Computed values

crystal & symmetry & case & method & result \\
\hline
β-Co$_{2}$As$_{2}$O$_{7}$ & No. 12 & - & r2SCAN+U & mean electron mass 0.39 electron masses \\
ordered AlSb$_{0.125}$As$_{0.875}$ & No. 216 & - & Boltzmann equation in r2SCAN & ratio of the best direction's lattice thermal conductivity to the worst's at 300 K by the Boltzmann equation in r2SCAN 1.00; lattice thermal conductivity in its worst direction at 300 K by the Boltzmann equation in r2SCAN 57.05 W/(m K); mean width of the phonons, as a share of their frequency, at 300 K by the Boltzmann equation in r2SCAN 0.28 %; mean lattice thermal conductivity in r2SCAN at 300 K 57.0 W/(m K) \\
LaAuGaAl$_{2}$ & - & (100)-oriented slab, film thickness ca. 9 Å, Miller indices {100} in the underlying tetragonal lattice, In substitution at the outermost Al positions & BEEF-vdW & density of states within about 0.2 eV of the Fermi level 0.609 states/eV per atom \\
Sc2SnC & P63/mmc & - & r²SCAN & field gradient Vzz (Sc) 1.27 ×10²¹ V/m²; field gradient's asymmetry (Sc) 0.00; quadrupole coupling size (Sc) 6.74 MHz; highest NQR line (Sc) 1.44 MHz; field gradient Vzz (Sn) -37.1 ×10²¹ V/m²; field gradient's asymmetry (Sn) 0.00 \\